Computed values

DFT (r2SCAN) predicts that InGa3Sb2As2 (Amm2, no. 38) has a unit cell volume of 435.6 Å³ and a number of atoms in the cell of 16.
rev-vdW-DF2 gives SnSSe (Pm, no. 6) a volume of the unit cell (Z = 4) of 298.2 Å³ and a volume per atom of 24.85 Å³.
MACE-MPA-0 (machine-learned potential) predicts that BaPdInSn2 (I4mm, no. 107) has a unit cell volume of 279.6 Å³, a number of formula units Z of 2 and a volume per atom of 27.96 Å³.
HSE12 predicts that CoAg7 (Fm-3m, no. 225) (remark: not the ground state) has a volume of the conventional unit cell (Z = 4) of 551.9 Å³.
DFT (PBEsol) predicts that Al2AsSb (Pmn21, no. 31) has a cell volume of 207.4 Å³ and a number of atoms in the cell of 8.
DFT (r2SCAN) predicts that RaSrSn2O6 (Fm-3m) has a volume of the unit cell (40 atoms) of 560.8 Å³.
DFT (PBE) predicts that Pt6InSb (P4/mmm, no. 123) has a unit cell volume (8 atoms) of 134.1 Å³.
DFT (r2SCAN) gives Ti3O (P-31m) a unit cell volume of 108.2 Å³, a number of formula units Z of 2 and a volume per atom of 13.52 Å³.